Q: What does r2SCAN give for La2AgAu4Al3 (space group P-4m2)?
A: The real dielectric function ε_1(633 nm) is -6.6 and the optical dielectric constant (imaginary part, 633 nm) is 15.